Computed values

keutschite (AgCu2AsS4) was studied in AMSET without the carriers' screening of phonons (r2SCAN's bands fitted to HSE06's, with spin-orbit coupling), where its AMSET thermopower at n = 10¹⁹ cm⁻³ and T = 600 K equals -231 μV K⁻¹, its intrinsic electron–polar-phonon scattering rate at 600 K equals 25.8 per ps, its POP share of the total electron scattering rate at 600 K (pure crystal) equals 81 % and its electron conductivity σn at 600 K (10¹⁹ electrons/cm³, AMSET) equals 153 S/cm.